We ran r2SCAN+U on Cs2F12Mg3Mo in C2/m and found that its m_h* (∥ c) is 17 m_e.

We ran r2SCAN+rVV10 on CaCuLaSeTe2 in Cmcm and found that its m_h* (∥ c) is 0.53 m_e, its hole effective mass along the a axis is 0.94 m_e and its m*_h,b is 1.3 m_e.

We ran r2SCAN+U on Cl4CrLi in Imma and found that its hole effective mass along the a axis is 0.83 m_e.

When Cl3Ti in C2/c is calculated with r2SCAN+U+rVV10, the effective mass of holes at an angle of 18° to [10−1] is 7.7 m_e, the m*_h,b is 9.3 m_e and the effective mass of holes at an angle of 16° to [101] is 31 m_e.